[DFT (r2SCAN)] ThCoH3 (Pm-3m): net magnetization = 0.00 μ_B/atom
[DFT (r2SCAN)] BaK4I5 (P4/nmm, No. 129): net magnetization = 0.10 μ_B/atom
[DFT (PBEsol)] NiTi4H5 (Imm2, No. 44): net magnetization = 0.00 μ_B/atom
[DFT (r2SCAN)] YPt3H3 (P63/mmc): net magnetization = 0.00 μ_B/atom
[r2SCAN+rVV10] half-Heusler IrZrAs: net magnetization = 0.00 μ_B/atom
[DFT (r2SCAN)] RbNbF3 (Pm-3m): net magnetization = 0.00 μ_B/atom
[DFT (r2SCAN)] Fe2Mn3Se6 (P-3m1, No. 164): net magnetization = 0.00 μ_B/atom
[DFT (PBEsol)] VTaHg2S4 (R3m, No. 160) (remark: the magnetic order is undecided): net magnetization = 0.03 μ_B/atom
[HSE06+D3] rock-salt tin selenide (Fm-3m, No. 225): net magnetization = 0.00 μ_B/atom
[DFT (r2SCAN)] K3OsN3 (Cmcm): net magnetization = 0.00 μ_B/atom
[r2SCAN+rVV10] Bi2Na5Rb (P3m1, No. 156): net magnetization = 0.00 μ_B/atom
[DFT (r2SCAN)] CdPdMg2 (Fm-3m, No. 225): net magnetization = 0.00 μ_B/atom
[DFT (r2SCAN)] BeTa4B (P4/nbm, No. 125): net magnetization = 0.00 μ_B/atom
[DFT (r2SCAN)] Ir2NiMn (P-6m2, No. 187): net magnetization = 0.00 μ_B/atom
[r2SCAN+rVV10] RbB3O5 (rubidium triborate) (P212121, No. 19): net magnetization = 0.00 μ_B/atom
[r2SCAN+rVV10] Na4TiO4 (sodium orthotitanate) (Cmcm, No. 63): net magnetization = 0.00 μ_B/atom
[DFT (r2SCAN)] Mo6CaSe2S6 (R-3, No. 148) (remark: the magnetic order is undecided): net magnetization = 0.09 μ_B/atom
[r2SCAN+rVV10] ZnSrAs2 (Imm2, No. 44): net magnetization = 0.00 μ_B/atom
[DFT (r2SCAN)] InCdCu4 (F-43m, No. 216): net magnetization = 0.00 μ_B/atom
[r2SCAN+U] Co3Fe6Ga3O16 (R3m): net magnetization = 0.00 μ_B/atom
[r2SCAN+U+rVV10] MnLiSi2O6 (Cmc21, No. 36): net magnetization = 0.00 μ_B/atom
[DFT (r2SCAN)] Ga(NH2)I2 (P212121): net magnetization = 0.00 μ_B/atom
[DFT (r2SCAN)] anti-Ruddlesden-Popper Ca4Sb2O: net magnetization = 0.00 μ_B/atom
[r2SCAN+rVV10] PbTlK2 (I-42m, No. 121): net magnetization = 0.00 μ_B/atom